hcp Y
functional: Meep, on r2SCAN
248 nm extinction ratio as a wire-grid polarizer: 14.2 dB
wire-grid transmittance T at λ = 248 nm: 39 %